Computed values

- ditantalum nitride [P3̄m1]: DFT-r2SCAN magnetic moment 0.00 μB per atom
- Al₄Ni₃Mn [P4/mmm]: DFT-r2SCAN ⟨V_Bader⟩(Mn) 15.8 Å3, ⟨V_Bader⟩(Ni) 17.9 Å3, ⟨V_Bader⟩(Al) 7.1 Å3
- ZrLi₂P₂ [P3̄m1]: DFT-r2SCAN electric field gradient V_zz at Li 0.00 ×10²¹ V/m², electric field gradient V_zz at Zr -2.24 ×10²¹ V/m², Zr quadrupolar asymmetry parameter η_Q 0.00, magnitude of C_Q(Zr) 9.54 MHz, highest Zr NQR frequency 2.86 MHz, electric field gradient V_zz at P -0.16 ×10²¹ V/m²
- RhZrB₄ [Pbam]: DFT-r2SCAN mean Bader charge on zirconium atoms 1.89 e, mean Bader charge on rhodium atoms -0.18 e, mean Bader charge on boron atoms -0.43 e
- MnNi7 [Fm-3m]: DFT-r2SCAN interband ε_2 at 3 eV 14, interband ε_2 at 5 eV 4.8
- Y2Au3Si [Pmm2]: DFT-r2SCAN spectral width of the indefinite-permittivity range 0.00 eV, avg. Im ε_inter for λ from 800 to 2500 nm 25
- RuMnTiHf [F4̄3m]: r²SCAN+SOC m_L(Hf) with spins along the a direction -0.018 Bohr magnetons, m_L(Ti) with spins along the a direction -0.020 Bohr magnetons, m_L(Mn) with spins along the a direction 0.011 Bohr magnetons, m_L(Ru) with spins along the a direction 0.014 Bohr magnetons
- BiNd₂ [I4/mmm], (001) face: r²SCAN+rVV10 surface energy per unit area 0.84 J/m^2